First-principles data

When AuO2 (P42/mnm) is calculated with MACE-MPA-0 (machine-learned potential), the conventional cell volume is 73.63 Å³ and the number of atoms in the cell is 6.
We ran PET-MAD-S 1.6 (machine-learned potential) on niggliite (PtSn) and found that its conventional cell volume (Z = 2) is 81.05 Å³.
We ran PBEsol on MnFe2Co8Ni (Cmm2) (remark: doubtful) and found that its conventional cell volume is 251.4 Å³ and its number of atoms in the cell is 24.
When trigonal BaFeTeO6 (P312) is calculated with MACE-MPA-0 (machine-learned potential), the conventional cell volume is 142.9 Å³, the number of atoms in the cell is 9 and the volume per atom is 15.88 Å³.
We ran HSEsol on La3Ni2N6 (I4/mmm) (remark: not the ground state; doubtful) and found that its conventional cell volume (Z = 2) is 299.6 Å³ and its volume per atom is 13.62 Å³.
We ran r2SCAN on Heusler MgNi2Sb and found that its conventional cell volume is 228.2 Å³ and its number of formula units Z is 4.
We ran PBEsol on BeHg3Te4 (P-4m2) and found that its conventional cell volume is 248.9 Å³, its number of formula units Z is 1 and its volume per atom is 31.11 Å³.
When cubic Co3Si (Pm-3m) is calculated with OFR2, the conventional cell volume is 40.33 Å³, the number of atoms in the cell is 4 and the volume per atom is 10.08 Å³.